Computed values

crystal	space group	system	functional	result
Sr2HfSnO6	P21/c	at 600 K	DFT-r2SCAN	lattice thermal conductivity κ$_L$ 2.6 W m⁻¹ K⁻¹; lattice thermal conductivity without isotope scattering 2.6 W m⁻¹ K⁻¹; lattice thermal conductivity at a crystallite size of 100 nm 2.2 W m⁻¹ K⁻¹; lattice contribution to the thermal diffusivity 0.89 mm²/s; C$_V$/V 2.90 MJ/(m³ K); anharmonic phonon linewidth as a percentage of phonon frequency (weighted by heat capacity) 5.5
Ga$_6$NiMgCa$_2$	P$\bar{3}$m1	-	DFT-r2SCAN	colour parameter L* 77; redness (a*) 1; color parameter b* -3; chroma (C*$_{ab}$) 3
BeMgS$_2$	Cm	hole transport	r²SCAN+SOC	thermopower S with 1e+18 carriers/cm³ at 600 K 678 μV K⁻¹; thermopower S with 1e+19 carriers/cm³ at 600 K 480 μV K⁻¹; thermopower S with 1e+20 carriers/cm³ at 600 K 286 μV K⁻¹; thermopower S with 1e+21 carriers/cm³ at 600 K 126 μV K⁻¹
CuLa$_3$GeSe$_7$	P6$_3$	-	DFT-PBEsol	enthalpy of formation -1.42 eV/atom